DFT results

PrCo2B2C (I4/mmm)
functional: r2SCAN
energy above hull (E_hull): 86 meV per atom
total DOS at the Fermi energy: 0.34 per eV per atom
γ_band: 4.80 mJ/(mol K²)
mass per unit volume: 7.03 g cm⁻³
total magnetization excluding 4f moments: 0.00 μB per formula unit

Cs2NaFeF6 (Fm-3m)
functional: r²SCAN, quasi-harmonic to first order, at constant pressure, with the electrons' part, if any
heat capacity at constant pressure at 300 K (r2SCAN): 236 J/(mol K)

La6Sn2NF (Fm-3m)
functional: r²SCAN+rVV10
energy above hull (E_hull): 43 meV per atom
cohesive energy (E_coh): 5.19 eV atom⁻¹
total DOS at the Fermi energy: 0.91 per eV per atom
γ_band: 21.5 mJ/(mol K²)
mass per unit volume: 7.01 g cm⁻³
formation energy with SOC: -1.388 eV atom⁻¹

monoclinic BaGe2F6 (#15)
functional: r2SCAN
Cv(50 K): 67.5 J/(mol K)
Cv(100 K): 121.5 J/(mol K)
Cv(200 K): 175.5 J/(mol K)
Cv(298 K): 197.1 J/(mol K)
Cv(600 K): 216.9 J/(mol K)
Cv(1000 K): 221.4 J/(mol K)

CsAu3Ga2 (Pnma)
functional: r2SCAN
energy above hull (E_hull): 0.0 meV per atom
cohesive energy (E_coh): 3.12 eV atom⁻¹
total DOS at the Fermi energy: 0.32 per eV per atom
γ_band: 4.56 mJ/(mol K²)
mass per unit volume: 10.42 g cm⁻³
formation energy with SOC: -0.355 eV atom⁻¹

Tl2C2O4 (P21/c)
functional: r²SCAN+rVV10
vibrational entropy at 50 K: 48.0 J/(mol K)
vibrational entropy at 100 K: 100.8 J/(mol K)
vibrational entropy at 200 K: 173.6 J/(mol K)
vibrational entropy at 298 K: 224.0 J/(mol K)
vibrational entropy at 600 K: 330.4 J/(mol K)
vibrational entropy at 1000 K: 421.6 J/(mol K)

tetragonal YSbTe (#139)
functional: r²SCAN+rVV10
cohesive energy (E_coh): 4.50 eV atom⁻¹
total DOS at the Fermi energy: 0.13 per eV per atom
γ_band: 0.96 mJ/(mol K²)
mass per unit volume: 6.67 g cm⁻³
formation energy with SOC: -1.283 eV atom⁻¹

monoclinic BaAgAuSnSe4 (#5)
functional: r²SCAN+rVV10
Cv(50 K): 103.2 J/(mol K)
Cv(100 K): 155.2 J/(mol K)
Cv(200 K): 185.6 J/(mol K)
Cv(298 K): 192.8 J/(mol K)
Cv(600 K): 197.6 J/(mol K)
Cv(1000 K): 199.2 J/(mol K)

cubic BaSrAgSb (#216)
functional: r²SCAN+rVV10
vibrational entropy at 50 K: 47.2 J/(mol K)
vibrational entropy at 100 K: 102.4 J/(mol K)
vibrational entropy at 200 K: 167.2 J/(mol K)
vibrational entropy at 298 K: 206.4 J/(mol K)
vibrational entropy at 600 K: 275.6 J/(mol K)
vibrational entropy at 1000 K: 326.4 J/(mol K)

V3NiP2 (Pmc21)
functional: r2SCAN
energy above hull (E_hull): 53 meV per atom
cohesive energy (E_coh): 5.04 eV atom⁻¹
total DOS at the Fermi energy: 0.62 per eV per atom
γ_band: 8.76 mJ/(mol K²)
mass per unit volume: 6.22 g cm⁻³

orthorhombic Sr3Ca4Sn3N2 (#65)
functional: r2SCAN
energy above hull (E_hull): 11 meV per atom
cohesive energy (E_coh): 3.64 eV atom⁻¹
total DOS at the Fermi energy: 0.11 per eV per atom
γ_band: 3.2 mJ/(mol K²)
mass per unit volume: 4.27 g cm⁻³
formation energy with SOC: -0.882 eV atom⁻¹

Ni2In3:Zn,Al (3 Zn_Ni per 8 Ni sites, 2 Al_In per 12 In sites)
functional: r2SCAN
remark: it fails the test of stability
volume change on formation from the elements: -3.97 %
formation enthalpy ΔHf: -0.125 eV/atom
energy with respect to the most stable combination of other phases: 0.11 eV/atom

rhombohedral Zn3MnCr8Te16 (#160)
functional: r²SCAN+rVV10
energy above hull (E_hull): 0.0 meV per atom
cohesive energy (E_coh): 3.29 eV atom⁻¹
total DOS at the Fermi energy: 0.03 per eV per atom
γ_band: 2.0 mJ/(mol K²)
mass per unit volume: 6.11 g cm⁻³
formation energy with SOC: -0.475 eV atom⁻¹

Ti3CrAl2 (Cmmm)
functional: r²SCAN, harmonic, at constant volume
Cv (r2SCAN, harmonic, T = 298 K): 132.0 J/(mol K)

monoclinic Ca2MgPtO6 (#14)
functional: r2SCAN
Cv(50 K): 24 J/(mol K)
Cv(100 K): 77 J/(mol K)
Cv(200 K): 157 J/(mol K)
Cv(298 K): 196 J/(mol K)
Cv(600 K): 233 J/(mol K)
Cv(1000 K): 243 J/(mol K)

orthorhombic La3ZnN (#62)
functional: r²SCAN+rVV10
energy above hull (E_hull): 0.0 meV per atom
cohesive energy (E_coh): 4.65 eV atom⁻¹
total DOS at the Fermi energy: 0.39 per eV per atom
γ_band: 4.60 mJ/(mol K²)
mass per unit volume: 6.46 g cm⁻³

monoclinic Ca3Ir2B (#15)
functional: r2SCAN
energy above hull (E_hull): 15 meV per atom
cohesive energy (E_coh): 4.96 eV atom⁻¹
total DOS at the Fermi energy: 0.41 per eV per atom
γ_band: 5.82 mJ/(mol K²)
mass per unit volume: 6.51 g cm⁻³
formation energy with SOC: -0.494 eV atom⁻¹

cubic Nb3Zn3N (#227), element: N
functional: r²SCAN, harmonic, at constant volume
Cv (r2SCAN, harmonic, T = 298 K): 155.4 J/(mol K)

a-Hf17.4Nb7.7Al4.7La3.7O66.6
functional: r²SCAN+rVV10
remark: a learned potential made the glass
vibrational entropy at 300 K: 2.37 k_B per atom
vibrational zero-point energy: 70.0 meV per atom

orthorhombic TaNb (#65)
functional: PET-OMAD-S (machine-learned potential)
lowest zone-center optical phonon frequency (negative if imaginary): 96.67 cm⁻¹
average linear CTE at 300 K: 7.769 ppm/K
thermodynamic Grüneisen parameter γth at 300 K: 1.646
heat capacity Cp at 300 K: 48.90 J/(mol K)
entropy at 298.15 K: 80.88 J/(mol K)

SrMg2Pd (Cmcm)
functional: r2SCAN
energy above hull (E_hull): 0.0 meV per atom
cohesive energy (E_coh): 2.77 eV atom⁻¹
total DOS at the Fermi energy: 0.60 per eV per atom
γ_band: 5.60 mJ/(mol K²)
mass per unit volume: 3.97 g cm⁻³

L10 NiPd (P4/mmm)
functional: PBEsol+DMFT
Sommerfeld coefficient: 137.50 mJ/(mol K²)

LaScPt2Si2 (P-3m1)
functional: r2SCAN
energy above hull (E_hull): 9 meV per atom
cohesive energy (E_coh): 6.03 eV atom⁻¹
total DOS at the Fermi energy: 0.34 per eV per atom
γ_band: 4.80 mJ/(mol K²)
mass per unit volume: 9.06 g cm⁻³
formation energy with SOC: -1.244 eV atom⁻¹

Sn2AsS (R-3m)
functional: r2SCAN
energy above hull (E_hull): 106 meV per atom
cohesive energy (E_coh): 3.26 eV atom⁻¹
total DOS at the Fermi energy: 0.49 per eV per atom
γ_band: 4.64 mJ/(mol K²)
mass per unit volume: 5.99 g cm⁻³
formation energy with SOC: -0.168 eV atom⁻¹